Fe1 Rh2 Zn1 in Fm3̄m, cubic by r2SCAN => shortest Fe–Rh distance 2.58 Å, shortest Rh–Zn distance 2.58 Å
B4 Ba1 Pt4 in I4/m, tetragonal by r2SCAN => shortest Pt–B distance 2.11 Å, shortest Ba–B distance 3.29 Å
Ca1 Cs1 Mg1 Rb1 Sb2 in Pmm2, orthorhombic, (1+1) SL by LDA (remark: doubtful: it includes the strain energy of another functional's geometry) => formation energy -0.74 eV/atom
Ac1 Lu1 Se3 in Cmcm, orthorhombic by r2SCAN => lowest optical-branch frequency at the BZ center (negative for an imaginary mode) 48.20 cm-1
Al3 Co2 La1 in Cmcm, orthorhombic by r2SCAN => net magnetization 0.00 μ_B/atom
Ca1 In2 Te4 in I422, tetragonal, -4.5% (001) biaxial strain by HSEsol => theoretical band gap 1.10 eV
C14H20Br2O2 in P21/c by HSE06 => theoretical lowest direct bandgap 4.33 eV, bandgap calculated with spin–orbit coupling (SOC) 4.26 eV
Ca3Ga2Sn4 in C2/m by r2SCAN => elastic constant C11 52.7 GPa, elastic constant C12 42.7 GPa, elastic constant C13 26.3 GPa, elastic constant C22 88.4 GPa, elastic constant C23 26.7 GPa, elastic constant C33 73.7 GPa
Al1 Fe1 Ru1 V1 in F4̄3m, cubic, temperature: 300 by Boltzmann equation in PET-MAD, on a structure that the potential relaxed and DFT didn't => directionally averaged lattice contribution to the thermal conductivity at 300 K (MLFF + BTE) 35.00 W/mK, BTE-calculated κ_latt in the direction of easiest heat flow at 300 K (ML interatomic potential) 35.00 W/mK, Boltzmann-transport lattice thermal conductivity κl along the poorest-conducting direction at 300 K from a machine-learned force field 35.00 W/mK, max-to-min anisotropy ratio of the phonon thermal conductivity at 300 K from BTE calculations with a machine-learned force field 1.00, direction-averaged LTC in the isotopically pure limit at 300 K (MLP-based phonon BTE) 38.25 W/mK, average fractional linewidth Γ/ω at T = 300 K from the phonon BTE with an ML potential 0.30 %
YAu6In2 in C2/m by r2SCAN => unscreened Drude ħω_p 4.92 eV, minimum unscreened plasma energy over polarizations 4.60 eV, lowest bulk plasmon energy 10.32 eV, plasmonic FOM (−Re ε/Im ε) at 633 nm 0.77, solar absorptance αs (opaque) 30 %, daylight transmittance of a 10 nm film 23 %
Co1 Cr1 P1 in Pnma, orthorhombic by r2SCAN => Young's modulus 281 GPa
B4 Eu1 O7 in Pmn2₁, orthorhombic by r2SCAN => rms displacement u_rms of O along [100] at T = 298 K 0.061 Å, b-axis RMS displacement of O at 298 K 0.064 Å, O c-axis RMS displacement at 298 K 0.062 Å
Co1 Ni6 V1 in Amm2, orthorhombic by r2SCAN => theoretical band gap 0.00 eV
ordered Al₂Si₁.₅Ge₀.₅O₇ in R3̄m, rhombohedral by HSE06 => formation energy -2.61 eV/atom
VNiGa in P63/mmc by r2SCAN => shortest Ni–Ga distance 2.39 Å, closest V–V contact distance 2.58 Å
hexagonal CdS(101̄0)/hexagonal CdSe(101̄0) heterojunction by r2SCAN+rVV10 with HSE06 band edges => VBO (CdS − CdSe) -0.554 eV, CBO (CdS − CdSe) 0.180 eV
ScAl₃ deposited on ZnO(0001) by r2SCAN => interfacial energy γ -5.57 J m-2
Au1 Mg3 Pt2 in P4/mmm, tetragonal by r2SCAN => elastic constant C11 179 GPa, elastic constant C12 80.6 GPa, elastic constant C13 103 GPa, elastic constant C33 139 GPa, elastic constant C44 74.3 GPa, elastic constant C66 59.2 GPa
Mn1 O6 Sn1 Te1 in P3̄1c, trigonal, T/K = 300 by r2SCAN+U => lattice thermal conductivity along the a axis 9.3 W/mK, LTC along the b-axis 9.3 W/mK, LTC along the c-axis 4.8 W/mK
La3 Lu1 O6 in P3m1, trigonal, under uniaxial strain of +3.6% in the [0001] direction, other dimensions fixed by PBEsol => theoretical min. direct gap 3.874 eV
Mn1 Na2 O6 Pd2 in C2/m, monoclinic by r2SCAN+U => electron density-of-states effective mass 2.5 m_e, effective DOS Nc (T = 300 K) 1e+20 cm⁻³, ΔE to next CB (same spin) 0.06 eV, mh 7.7 m_e, density of states effective mass of holes 10 m_e, effective density of states at the valence band edge at 300 K 8.5e+20 cm⁻³
Ce2AtBr5 in Pm by r2SCAN+U => magnetisation μ0M 0.083 T
Pd3As2S8 in P-3m1 by r2SCAN+rVV10 shifted to the HSE06 gap => theoretical absorption threshold measured from the band-gap energy 0.16 eV, direct absorption edge (α = 10 μm⁻¹) 2.88 eV, direct-transition absorption coefficient α(589 nm) 0.00 per μm, η_max of an ideal 0.5 μm thick solar cell (direct transitions only) 15.6 %
O6 Ru2 Zn1 in P321, trigonal, T/K = 300 by r2SCAN => phonon frequency at which cumulative κ_lat reaches 50% of the total 66 cm-1, phonon frequency at which cumulative κ_lat reaches 90% of the total 171 cm-1
Au5 Mg4 Sc1 in P4/mmm, tetragonal by r2SCAN => average imaginary part of the interband relative permittivity (800–2500 nm) 39
Pd4Se in P-421c, -2% biaxial strain in the (001) plane by PBEsol => lowest optical-branch frequency at the BZ center (negative for an imaginary mode) 70.49 cm-1
Ca1 F5 Rh1 in C2/c, monoclinic, p-type carriers by HSE06 + SOC (remark: The holes are so heavy that they may hop rather than move in bands, which the calculation assumes) => S (600 K, doping 1e+18 cm⁻³) 812 μV/K, S (600 K, doping 1e+19 cm⁻³) 613 μV/K, S (600 K, doping 1e+20 cm⁻³) 415 μV/K, S (600 K, doping 1e+21 cm⁻³) 214 μV/K
Cl15 Ni1 Zr6 in Im3̄m, cubic by r2SCAN => average vibrational frequency of the nickel atoms 222 cm-1, average vibrational frequency of the zirconium atoms 168 cm-1, average vibrational frequency of the chlorine atoms 177 cm-1
Cu5Si in P-62m, (10-10) surface, ending in CuSi over 2 Cu by r2SCAN => WF 4.58 eV
BaZrO₃(100) on a LaSF(001) substrate by r2SCAN+rVV10 => work of separation W_sep 1.11 J m-2, shortest interfacial contact distance 2.65 Å, interface dipole Δ -1.50 eV
C₄H₈N₂O₄ in Pbca, orthorhombic by r2SCAN+rVV10 => effective electron mass in the b direction 1.8 m_e, electron effective mass me* along the a direction 3.3 m_e, effective electron mass in the c direction 10 m_e
interface of β-(AlₓIn₁₋ₓ)₂O₃ (x = 0.75) with β-Ga₂O₃, pseudomorphic on β-Al₁.₅In₀.₅O₃(010) by a dielectric-dependent hybrid + SOC => CBO (β-Ga₂O₃ − β-Al₁.₅In₀.₅O₃) -0.811 eV, theoretical Eg(β-Al₁.₅In₀.₅O₃) 6.116 eV, theoretical Eg(β-Ga₂O₃) 5.055 eV